Computed values

formula & symmetry & functional & result \\
\hline
NbAsTe & Immm & r2SCAN meta-GGA & elastic modulus c44 54.5 GPa; elastic modulus c55 86.1 GPa; elastic modulus c66 53.6 GPa \\
Y3Fe2Ge4 & C2/m & r2SCAN meta-GGA & elastic modulus c46 10.5 GPa \\
aluminum telluride (Al₂Te₃) & Cc, #9 & r2SCAN+rVV10 & elastic modulus c11 61.3 GPa; elastic modulus c12 18.2 GPa; elastic modulus c13 13.4 GPa; elastic modulus c22 52.9 GPa; elastic modulus c23 12.2 GPa; elastic modulus c33 75.0 GPa \\
Ba₂EuCl₇ & P2₁/c, #14 & r2SCAN+rVV10 & elastic modulus c11 38.0 GPa; elastic modulus c12 26.8 GPa; elastic modulus c13 22.6 GPa; elastic modulus c22 61.5 GPa; elastic modulus c23 30.8 GPa; elastic modulus c33 60.5 GPa \\
Ca₂BN₂F & Pnma, #62 & r2SCAN meta-GGA & elastic modulus c11 126 GPa; elastic modulus c12 54.7 GPa; elastic modulus c13 80.3 GPa; elastic modulus c22 144 GPa; elastic modulus c23 42.9 GPa; elastic modulus c33 134 GPa \\
GdCOB (Ca₄GdO(BO₃)₃) & Cm, #8 & r2SCAN and HSE06 & elastic modulus c11 174 GPa; elastic modulus c12 69.7 GPa; elastic modulus c13 84.8 GPa; elastic modulus c22 179 GPa; elastic modulus c23 70.8 GPa; elastic modulus c33 167 GPa \\
PdPtAl & Pnma, #62 & r2SCAN meta-GGA & elastic modulus c44 67.6 GPa; elastic modulus c55 44.7 GPa; elastic modulus c66 76.9 GPa \\
La₂MnRhSi₄ & Amm2, #38 & r2SCAN meta-GGA & elastic modulus c11 166 GPa; elastic modulus c12 65.0 GPa; elastic modulus c13 76.3 GPa; elastic modulus c22 175 GPa; elastic modulus c23 68.5 GPa; elastic modulus c33 187 GPa \\